formula  symmetry  method  400–700 nm absorption cross section per volume of a sphere in water in the small-particle limit [μm²/μm³]  700–1350 nm absorption cross section per volume of a sphere in water in the small-particle limit [μm²/μm³]
UB12  Fm-3m  r²SCAN  11  6.5
Ga9Pd2Sc3  Immm  r²SCAN  12  3.3
Al10Sr7  R-3m  r²SCAN  17  5.6
TaZrSb  I4/mmm  r²SCAN  15  5.1